Calculated properties

According to hybrid DFT (HSE06), ZnSi₇P₂ [P4̄m2, tetragonal] has a calculated energy gap of 0.8 eV.

At the r2SCAN+D3(BJ) level, C₈H₂₆Al₂N₄ [P1̄, triclinic] (at 6 GPa) shows a CBM effective mass of 1.37 m₀.

At the r2SCAN+U level, the MoVCrO₇ (011) surface [P1̄, triclinic] (O-terminated, with O, V and O beneath, from the bulk band edges) shows a surface electron affinity χ of 5.8 eV.

At the DFT (r2SCAN) level, RuY₂O₆ [P2₁/c, monoclinic] shows a stiffness matrix element C11 of 166 GPa, a stiffness matrix element C12 of 90.5 GPa, a stiffness matrix element C13 of 33.0 GPa, a stiffness matrix element C22 of 207 GPa, a stiffness matrix element C23 of 92.6 GPa and a stiffness matrix element C33 of 97.8 GPa.

According to DFT (r2SCAN), GaV₂Ti [Cmcm, orthorhombic] has a plasma energy of 2.68 eV, a square root of the mean-square Fermi velocity of 2.03 ×10⁵ m/s, a figure of merit ρ0λ of 15.1 ×10⁻¹⁶ Ω m², an ωp,min of 1.89 eV, a maximum plasma frequency of 3.47 eV and a product of resistivity and electron mean free path along the most favourable axis of 9.61 ×10⁻¹⁶ Ω m².

According to hybrid DFT (HSE06), Zr₃Sr₂O₈ [C2/m, monoclinic] (at 8 GPa) has a d_max from Zr to its first coordination shell of 2.197 angstrom and a ΔV/V0 of -6.114 %.

According to DFT (PBEsol), SnPb₅S₆ [P4/mmm, tetragonal] has a ΔEf of -0.5 eV atom⁻¹.

At the DFT (r2SCAN) level, Ba₂Br₅ [Ibam, orthorhombic] shows a wavenumber of the lowest-lying optical phonon at the Brillouin zone centre (negative if imaginary) of 38.67 cm^-1.

According to r2SCAN+rVV10, AuYBaSe₃ [Cmcm, orthorhombic] has a ΔEf of -1.8 eV atom⁻¹.

At the DFT (r2SCAN) level, the NaBr (0001) surface [P6₃/mmc, hexagonal] shows a surface ionisation energy of 6.8 eV.

According to DFT (r2SCAN), Nb₄SiC₂As [P6̄m2, hexagonal] has a ρλ figure of merit along the worst transport axis of 19.5 ×10⁻¹⁶ Ω m².

At the OFR2 level, TiMo₂SiC₄ [P3m1, trigonal] shows an atomic volume of 12 Å³/atom.

At the HISS level, a sheet of Ga₂Fe₂S₅ [P6₃/mmc, hexagonal] (1 layer) (remark: not the ground state; doubtful) shows a calculated energy gap of 2.1 eV.

At the rev-vdW-DF2 level, HfSi2C3 [P3m1] shows a ΔEf of -0.1 eV atom⁻¹.

At the DFT (r2SCAN) level, TaYC₂ [Pnma, orthorhombic] shows a ΔEf of -0.6 eV atom⁻¹.

At the DFT (r2SCAN) level, In₃P₂O₈ [I4̄3d, cubic] shows a one-dimensional rms displacement of In atoms at 298 K of 0.144 angstrom, a one-dimensional rms displacement of P atoms at 298 K of 0.086 angstrom and a one-dimensional rms displacement of O atoms at 298 K of 0.122 angstrom.

At the hybrid DFT (HSE06) level, ScCo2BC [Cmcm] shows a calculated energy gap of 0.0 eV.

According to DFT (r2SCAN), AuSrF₆ [C2/m, monoclinic] has a 5d orbital population per Au atom (occupied states) of 8.3, a gold 5d band centre (filled states only, valence band top at zero) of -4.89 eV, a 2p orbital population per F atom (occupied states) of 5.6 and a fluorine 2p band centre (filled states only, valence band top at zero) of -3.39 eV.

According to DFT (r2SCAN), AgPd₄Ca₂As₃ [P4̄m2, tetragonal] has an atomic volume of 19 Å³/atom.

At the DFT (PBEsol) level, CrAgKO₄ [I4̄, tetragonal] shows a calculated energy gap of 1.6 eV.

At the r2SCAN+rVV10 level, Al₂Rb₂Sb₃ [C2/m, monoclinic] (at 300 K) shows a phonon frequency below which 50% of the heat is carried for a grain size of 100 nm of 41 cm^-1 and a phonon frequency below which 90% of the heat is carried for a grain size of 100 nm of 89 cm^-1.

At the PBEsol+D3 level, Se₂S [C2, monoclinic] shows a calculated minimum direct band gap of 1.374 eV.

According to HSEsol, BeB2S4 [I-4] has a calculated energy gap of 3.1 eV.

At the DFT (r2SCAN) level, the 193Ir Mössbauer spectrum of Sn₄Cu₃IrCa₂ [P4̄m2, tetragonal] shows an iridium isomer shift referenced to metallic iridium of -0.22 mm/s.